DFT results

Ga2Te5 (I4/m); r²SCAN+rVV10 and r²SCAN; strongest infrared line wavenumber 101 1/cm; intensity of the strongest IR band 837 km/mol; summed IR intensity ΣI_IR 1794 km/mol; highest polar longitudinal optical phonon frequency 217 1/cm
NiZnF5 (C2/c, monoclinic); r²SCAN+U and HSE06; strongest infrared line wavenumber 630 1/cm; intensity of the strongest IR band 581 km/mol; summed IR intensity ΣI_IR 1797 km/mol; highest polar longitudinal optical phonon frequency 720 1/cm
AlSr2O3F (P4/nmm, tetragonal); r²SCAN; strongest infrared line wavenumber 428 1/cm; intensity of the strongest IR band 1584 km/mol; summed IR intensity ΣI_IR 3949 km/mol; highest polar longitudinal optical phonon frequency 743 1/cm
titanium dioxide(B) (C2/m, monoclinic); r²SCAN; strongest infrared line wavenumber 434 1/cm; intensity of the strongest IR band 1532 km/mol; summed IR intensity ΣI_IR 6513 km/mol; highest polar longitudinal optical phonon frequency 1032 1/cm
CrLaSrO4 (I4mm, tetragonal); r²SCAN+U and HSE06; strongest infrared line wavenumber 357 1/cm; intensity of the strongest IR band 1729 km/mol; summed IR intensity ΣI_IR 6250 km/mol; highest polar longitudinal optical phonon frequency 744 1/cm
BaZnOS (Cmcm); r²SCAN; strongest infrared line wavenumber 197 1/cm; intensity of the strongest IR band 419 km/mol; summed IR intensity ΣI_IR 1983 km/mol; highest polar longitudinal optical phonon frequency 634 1/cm
FeMgSi2O6 (C2/c, monoclinic); r²SCAN+U and HSE06; strongest infrared line wavenumber 944 1/cm; intensity of the strongest IR band 1160 km/mol; summed IR intensity ΣI_IR 7030 km/mol; highest polar longitudinal optical phonon frequency 1138 1/cm
V4O7F5 (P1, triclinic); r²SCAN+U and HSE06; strongest infrared line wavenumber 691 1/cm; intensity of the strongest IR band 3097 km/mol; summed IR intensity ΣI_IR 21529 km/mol; highest polar longitudinal optical phonon frequency 1057 1/cm
Bi2YbO4Cl (P4/mmm, tetragonal); r²SCAN and HSE06; strongest infrared line wavenumber 285 1/cm; intensity of the strongest IR band 3786 km/mol; summed IR intensity ΣI_IR 6326 km/mol; highest polar longitudinal optical phonon frequency 560 1/cm
SmRbTe2 (R-3m, rhombohedral); r²SCAN+rVV10 and r²SCAN; strongest infrared line wavenumber 105 1/cm; intensity of the strongest IR band 527 km/mol; summed IR intensity ΣI_IR 635 km/mol; highest polar longitudinal optical phonon frequency 162 1/cm
HgCdTe2 (I-42d); r²SCAN+rVV10 and r²SCAN; strongest infrared line wavenumber 124 1/cm; intensity of the strongest IR band 241 km/mol; summed IR intensity ΣI_IR 561 km/mol; highest polar longitudinal optical phonon frequency 160 1/cm
Cu3TaSe3S (R3m); r²SCAN; strongest infrared line wavenumber 284 1/cm; intensity of the strongest IR band 118 km/mol; summed IR intensity ΣI_IR 258 km/mol; highest polar longitudinal optical phonon frequency 411 1/cm